Simulation summary

TaPd (P4/nmm), at 600 K by DFT (r2SCAN) → cubic force at classical thermal amplitudes (% of harmonic) 17, four-phonon percentage of the total scattering rate of heat-carrying phonons 16, coherences' conductivity κC as a percentage of total lattice thermal conductivity 2
Y3Mg2TiS8 (No. 166), 600 K by DFT (r2SCAN) → cubic force at classical thermal amplitudes (% of harmonic) 27, four-phonon percentage of the total scattering rate of heat-carrying phonons 12, coherences' conductivity κC as a percentage of total lattice thermal conductivity 9
La3NiGaS7 (No. 173), 300 K by DFT (r2SCAN) → cubic force at classical thermal amplitudes (% of harmonic) 18, four-phonon percentage of the total scattering rate of heat-carrying phonons 5, coherences' conductivity κC as a percentage of total lattice thermal conductivity 12
CaCu3Ti4O12 (Im-3), at 600 K by DFT (r2SCAN) → cubic force at classical thermal amplitudes (% of harmonic) 21